r²SCAN gives C1 Co2 Eu2 Ge1 (space group Immm, #71) a C-site Vzz of -3.50 ×10²¹ V/m² and an asymmetry parameter η of the C EFG tensor of 0.08.

r2SCAN+rVV10 gives Cu2 La1 O4 Sb2 Se2 (space group I4/mmm, #139) an O-site Vzz of 8.90 ×10²¹ V/m², an asymmetry parameter η of the O EFG tensor of 0.87, an O quadrupolar coupling constant CQ (absolute value) of 5.51 MHz, a highest-frequency O NQR line of 1.49 MHz, a Se-site Vzz of -6.25 ×10²¹ V/m² and an asymmetry parameter η of the Se EFG tensor of 0.00.

r²SCAN predicts that Ce1 Eu1 Ni2 Sn4 (space group Amm2, #38) has a Eu-site Vzz of 5.23 ×10²¹ V/m², an asymmetry parameter η of the Eu EFG tensor of 0.29, a Eu quadrupolar coupling constant CQ (absolute value) of 114 MHz and a highest-frequency Eu NQR line of 33.7 MHz.

r²SCAN gives Gd1 O7 Sb1 Y2 (space group Cmcm, #63) a Gd-site Vzz of -21.1 ×10²¹ V/m², an asymmetry parameter η of the Gd EFG tensor of 0.97, a Gd quadrupolar coupling constant CQ (absolute value) of 649 MHz, a highest-frequency Gd NQR line of 372 MHz, an Y-site Vzz of -8.52 ×10²¹ V/m² and an asymmetry parameter η of the Y EFG tensor of 0.72.

r²SCAN gives Cu1 Pd1 Sb2 Sr1 (space group P4/nmm, #129) a Sr-site Vzz of 0.16 ×10²¹ V/m², an asymmetry parameter η of the Sr EFG tensor of 0.00, a Sr quadrupolar coupling constant CQ (absolute value) of 1.17 MHz, a highest-frequency Sr NQR line of 0.194 MHz, a Pd-site Vzz of 1.45 ×10²¹ V/m² and an asymmetry parameter η of the Pd EFG tensor of 0.00.

r2SCAN+rVV10 gives C₁₃H₁₃F₂NO₅ (space group P1̄, #2) a N-site Vzz of -2.42 ×10²¹ V/m², an asymmetry parameter η of the N EFG tensor of 0.21, a N quadrupolar coupling constant CQ (absolute value) of 1.20 MHz and a highest-frequency N NQR line of 0.961 MHz.

r²SCAN predicts that AgInGa2 (space group P21/m) has an Ag-site Vzz of 1.06 ×10²¹ V/m², an asymmetry parameter η of the Ag EFG tensor of 0.55, an In-site Vzz of -10.8 ×10²¹ V/m², an asymmetry parameter η of the In EFG tensor of 0.79, an In quadrupolar coupling constant CQ (absolute value) of 201 MHz and a highest-frequency In NQR line of 31.7 MHz.

r²SCAN gives O6 Po1 Ra2 Sr1 (space group R3̄, #148) a Ra-site Vzz of 5.44 ×10²¹ V/m², an asymmetry parameter η of the Ra EFG tensor of 0.00, a Sr-site Vzz of 1.15 ×10²¹ V/m², an asymmetry parameter η of the Sr EFG tensor of 0.00, a Sr quadrupolar coupling constant CQ (absolute value) of 8.48 MHz and a highest-frequency Sr NQR line of 1.41 MHz.

r2SCAN+U predicts that Ba1 Co1 F5 (space group P2₁2₁2₁, #19) has a Ba-site Vzz of -2.08 ×10²¹ V/m², an asymmetry parameter η of the Ba EFG tensor of 0.76, a Ba quadrupolar coupling constant CQ (absolute value) of 11.9 MHz, a highest-frequency Ba NQR line of 6.49 MHz, a Co-site Vzz of 18.1 ×10²¹ V/m² and an asymmetry parameter η of the Co EFG tensor of 0.02.

r2SCAN+rVV10 predicts that Cu1 K2 S4 V1 (space group Fddd, #70) has a S-site Vzz of 3.45 ×10²¹ V/m², an asymmetry parameter η of the S EFG tensor of 0.98, a S quadrupolar coupling constant CQ (absolute value) of 5.79 MHz and a highest-frequency S NQR line of 3.32 MHz.

r²SCAN gives Ge2 Pd1 Y2 (space group C2/m, #12) a Pd-site Vzz of 5.74 ×10²¹ V/m², an asymmetry parameter η of the Pd EFG tensor of 0.12, a Pd quadrupolar coupling constant CQ (absolute value) of 91.6 MHz and a highest-frequency Pd NQR line of 27.4 MHz.

r²SCAN predicts that Fe1 Ni3 Pt2 (space group Fmmm, #69) has a Fe-site Vzz of 4.03 ×10²¹ V/m² and an asymmetry parameter η of the Fe EFG tensor of 0.23.